We ran r²SCAN, quasi-harmonic to first order on calcium tin oxide (CaSnO3) (space group #148) and found that its thermal expansion along c at 300 K by r2SCAN is 9.5 10⁻⁶/K.